Simulation summary

Within phonons alone in r2SCAN, at 300 K, LiCu2Al in Fm-3m (spin-orbit: if heavy) is found to have an electron-phonon resistivity ρ_e-ph at T = 300 K of 4.25 uOhm cm and an electron MFP at 300 K (r²SCAN, incl. SOC correction if any) of 18.9 nm.